Al2GeSe4 (C2) / r2SCAN+rVV10 / net moment per formula unit: 0.00 μB
CsPb2MnCl8 (P-1) / r2SCAN+U+rVV10 / net moment per formula unit: 0.00 μB
ZnAl2S4 (R32) / DFT-r2SCAN / net moment per formula unit: 0.00 μB
Sc2TiSe4 (Cmmm) / DFT (LDA) (remark: doubtful: the smearing may have much effect on the result) / net moment per formula unit: 0.00 μB
CuMn2O4 (P4332) / r2SCAN+U / net moment per formula unit: 2.00 μB
Sc4Pd3Cu (P4/mmm) / DFT-r2SCAN / net moment per formula unit: 0.00 μB
NiCu3 (C2/m) / DFT-PBEsol / net moment per formula unit: 0.00 μB
CoCu3Al (P213) / DFT-PBE / net moment per formula unit: 0.32 μB
KYNi4As4 (P4/mmm) / DFT-r2SCAN / net moment per formula unit: 0.00 μB
Ir3O5 (Pmmm) / DFT-r2SCAN / net moment per formula unit: 0.00 μB
HfTa3B4 (Pm) / DFT-r2SCAN / net moment per formula unit: 0.00 μB
Sr3BiMn3N3 (Fmmm) / DFT-r2SCAN / net moment per formula unit: 0.00 μB